{"compound": "NbZn4", "space_group": "Imma", "method": "DFT (r2SCAN)", "mean net atomic charge of Nb from Bader analysis [e]": 0.83, "mean net atomic charge of Zn from Bader analysis [e]": -0.21}
{"compound": "HgPSb", "space_group": "P3m1", "method": "r2SCAN+rVV10", "mean net atomic charge of Hg from Bader analysis [e]": -0.01, "mean net atomic charge of Sb from Bader analysis [e]": 0.56, "mean net atomic charge of P from Bader analysis [e]": -0.55}
{"compound": "LaMg6Ag", "space_group": "R-3m", "method": "DFT (r2SCAN)", "mean net atomic charge of La from Bader analysis [e]": 0.87, "mean net atomic charge of Mg from Bader analysis [e]": 0.28, "mean net atomic charge of Ag from Bader analysis [e]": -2.56}
{"compound": "Al2Pd8Ta", "space_group": "C2/m", "method": "DFT (r2SCAN)", "mean net atomic charge of Ta from Bader analysis [e]": 1.62, "mean net atomic charge of Pd from Bader analysis [e]": -0.68, "mean net atomic charge of Al from Bader analysis [e]": 1.89}
{"compound": "FePt2Rh8", "space_group": "C2/m", "method": "DFT (r2SCAN)", "mean net atomic charge of Fe from Bader analysis [e]": 0.79, "mean net atomic charge of Rh from Bader analysis [e]": -0.03, "mean net atomic charge of Pt from Bader analysis [e]": -0.28}
{"compound": "HfRuScZn", "space_group": "P4mm", "method": "DFT (r2SCAN)", "mean net atomic charge of Sc from Bader analysis [e]": 1.51, "mean net atomic charge of Hf from Bader analysis [e]": 1.45, "mean net atomic charge of Ru from Bader analysis [e]": -1.82, "mean net atomic charge of Zn from Bader analysis [e]": -1.14}
{"compound": "MgPd2Sb", "space_group": "P4/mmm", "method": "DFT (r2SCAN)", "mean net atomic charge of Mg from Bader analysis [e]": 1.62, "mean net atomic charge of Pd from Bader analysis [e]": -0.80, "mean net atomic charge of Sb from Bader analysis [e]": -0.03}
{"compound": "ordered Y2Ge0.25Si0.75Te", "space_group": "R-3m", "method": "r2SCAN+rVV10", "mean net atomic charge of Y from Bader analysis [e]": 1.73, "mean net atomic charge of Ge from Bader analysis [e]": -2.07, "mean net atomic charge of Si from Bader analysis [e]": -2.09, "mean net atomic charge of Te from Bader analysis [e]": -1.38}
{"compound": "HfS3", "space_group": "P21/m", "method": "r2SCAN+rVV10", "mean net atomic charge of Hf from Bader analysis [e]": 2.18, "mean net atomic charge of S from Bader analysis [e]": -0.73}
{"compound": "PSc2Te", "space_group": "R3m", "method": "DFT (r2SCAN)", "mean net atomic charge of Sc from Bader analysis [e]": 1.62, "mean net atomic charge of P from Bader analysis [e]": -1.96, "mean net atomic charge of Te from Bader analysis [e]": -1.27}
{"compound": "C4H6ClN3O5", "space_group": "Pca21", "method": "r2SCAN+rVV10", "mean net atomic charge of C from Bader analysis [e]": 0.93, "mean net atomic charge of H from Bader analysis [e]": 0.41, "mean net atomic charge of O from Bader analysis [e]": -1.09, "mean net atomic charge of N from Bader analysis [e]": -1.33, "mean net atomic charge of Cl from Bader analysis [e]": 3.31}
{"compound": "B2Fe6Mn", "space_group": "Immm", "method": "DFT (r2SCAN)", "mean net atomic charge of Mn from Bader analysis [e]": 0.22, "mean net atomic charge of Fe from Bader analysis [e]": 0.22, "mean net atomic charge of B from Bader analysis [e]": -0.78}